Computed values

Within AMSET without the carriers' screening of phonons (r²SCAN's bands fitted to HSE06's, with spin-orbit coupling), tetragonal Tl2CdSiTe4 (space group #121) (temperature: 600, bands: hse06, carriers: electrons, doping: 19) is found to have an n-type Seebeck coefficient S (10¹⁹ cm⁻³, 600 K, AMSET) of -352 uV/K, a maximum n-type power factor at 600 K (AMSET) of 7.7 μW/(cm K²), an n-type PF_max at 600 K (AMSET, best axis) of 10.5 μW/(cm K²), a best-to-worst-axis S²σ ratio at 600 K from AMSET, at the electron concentration that maximizes the best-axis S²σ of 1.6 and a maximum figure of merit zT under electron doping at 600 K using an assumed lattice thermal conductivity of 0.30.
Within AMSET without the carriers' screening of phonons (r²SCAN's bands fitted to HSE06's, with spin-orbit coupling), InAsSe (space group Pnma) is found to have an n-type Seebeck coefficient S (10¹⁹ cm⁻³, 600 K, AMSET) of -271 uV/K and an intrinsic electron–polar-phonon scattering rate at 600 K of 55.4 per ps.